DFT results

crystal & space group & theory & result \\
\hline
NaOsCa2O6 & No. 225 & rVV10 & unit-cell volume (40 atoms) 512.1 Å³ \\
Ba2YInSe5 & No. 36 & hybrid DFT (HSE06) & conventional cell volume 1089 Å³; number of atoms in the cell 36 \\
Sc5As4S & I4/m & DFT (r2SCAN) & unit-cell volume 399.3 Å³; number of formula units Z 2 \\
rhombohedral LaGaO3 & R-3c & PET-OMat-S (machine-learned potential) & cell volume (hexagonal axes, 30 atoms) 365.8 Å³ \\
ScHfCu2 & No. 225 & DFT (r2SCAN) & cell volume 268.8 Å³; number of formula units Z 4; volume per atom 16.80 Å³ \\
Co2VSn & No. 225 & DFT (r2SCAN) & unit cell volume (16 atoms) 213.3 Å³ \\
cubic elpasolite Cs2KInCl6 & - & r2SCAN+rVV10 & cell volume (40 atoms) 1280 Å³ \\
GeSiH6Br2 & No. 2 & r2SCAN+D4 & unit-cell volume 348.4 Å³; number of atoms in the cell 20; volume per atom 17.42 Å³ \\
Ba3Sr(O2)4 & P2/c & r2SCAN+rVV10 & unit cell volume 382.1 Å³; number of formula units Z 2 \\
GaAl4N5 & Imm2 & hybrid DFT (HSE06) & conventional cell volume 211.5 Å³; number of formula units Z 2 \\
PdTa2O7 & No. 20 & r2SCAN+rVV10 & unit cell volume 456.8 Å³; number of formula units Z 4; volume per atom 11.42 Å³ \\
Sr5CaIr4O18 & No. 1 & DFT (r2SCAN) & cell volume V (56 atoms) 808.6 Å³; volume per atom 14.44 Å³ \\
AgGa7Ti8O28 & No. 1 & hybrid DFT (HSE06) & unit-cell volume (44 atoms) 566.3 Å³ \\
Ba2PbBr3I3 & No. 189 & PET-OMAD-S (machine-learned potential) & unit cell volume 305.9 Å³; number of formula units Z 1 \\
MgScNi4 & No. 216 & rMS-RPBEl & volume of the unit cell (Z = 4) 316.8 Å³ \\
nitratine (NaNO3) & No. 167 & PET-MAD-S 1.6 (machine-learned potential) & volume of the unit cell (hexagonal axes, 30 atoms) 364.9 Å³ \\